DFT results

Q: What does r2SCAN+U give for orthorhombic perovskite scandium chromite(001) surface (terminated by 2 O, with O beneath)?
A: The displacement of surface oxygen atoms away from the middle of the slab is -0.18 Å.

Task: estimate the DFT-r2SCAN result for Mg₂B(10-10) surface [P-3m1] (terminated by a half layer of Mg, with MgB beneath).
Answer: displacement of surface magnesium atoms away from the middle of the slab 0.22 Å

Q: What does DFT-r2SCAN give for Al₂CuMg(010) surface [Cmcm] (Mg-terminated, with 2 Al beneath)?
A: The displacement of surface magnesium atoms away from the middle of the slab is -0.12 Å.

Task: estimate the DFT-r2SCAN result for α-terbium disilicate(01-1) surface (O-terminated, with TbO₂ beneath).
Answer: displacement of surface oxygen atoms away from the middle of the slab 0.01 Å

Q: What does DFT-r2SCAN give for In₅CaO₈(110) surface [F-43m] (terminated by a half layer of O, with a half layer of In, a half layer of O and CaIn₃O₄ beneath)?
A: The displacement of surface oxygen atoms away from the middle of the slab is -0.03 Å.

Q: What does DFT-r2SCAN give for half-Heusler PdMgSb(110) surface [F-43m] (PdMgSb-terminated, with PdMgSb beneath)?
A: The displacement of surface magnesium atoms away from the middle of the slab is -0.17 Å, the displacement of surface palladium atoms away from the middle of the slab is -0.15 Å and the displacement of surface antimony atoms away from the middle of the slab is 0.07 Å.

Task: estimate the DFT-r2SCAN result for SnNiY(101) surface [Pnma] (Y-terminated, with SnNiY beneath).
Answer: displacement of surface yttrium atoms away from the middle of the slab -0.15 Å

Task: estimate the DFT-r2SCAN result for the (100) surface of BaCu2Si2O7 [Pnma] (ending in O over half a plane of Ba2Si4, 2 O and 2 O).
Answer: displacement of surface oxygen atoms away from the middle of the slab -1.64 Å

Task: estimate the DFT-r2SCAN result for Fe₅Ge(10-10) surface [P-3m1] (terminated by 2 Fe, with FeGe beneath).
Answer: displacement of surface iron atoms away from the middle of the slab -0.14 Å

Task: estimate the DFT-r2SCAN result for MgLaCa(100) surface [P4/nmm] (MgLaCa-terminated, with MgLaCa beneath).
Answer: displacement of surface calcium atoms away from the middle of the slab -0.04 Å, displacement of surface lanthanum atoms away from the middle of the slab -0.13 Å and displacement of surface magnesium atoms away from the middle of the slab 0.08 Å

Task: estimate the DFT-r2SCAN result for RhScGe(101) surface [Pnma] (Ge-terminated, with Sc beneath).
Answer: displacement of surface germanium atoms away from the middle of the slab 0.02 Å

Task: estimate the DFT-r2SCAN result for Au₂MgY(110) surface [Fm-3m] (Au2MgY-terminated, with Au2MgY beneath).
Answer: displacement of surface yttrium atoms away from the middle of the slab 0.08 Å, displacement of surface magnesium atoms away from the middle of the slab -0.09 Å and displacement of surface gold atoms away from the middle of the slab -0.13 Å